DFT results

FeO(OH)·H$_{2}$O (P2$_{1}$/c, No. 14); r2SCAN+U+rVV10; largest atomic moment: 3.94 μB; magnetisation: 0.00 T; lead of parallel spins over the best other order: -166 meV per magnetic atom
CrSb$_{2}$F (I4/mmm, No. 139); DFT (r2SCAN); quadrupole coupling size (Sb): 87.3 MHz; highest NQR line (Sb): 26.2 MHz; field gradient Vzz (F): 1.37 ×10²¹ V/m²; field gradient's asymmetry (F): 0.00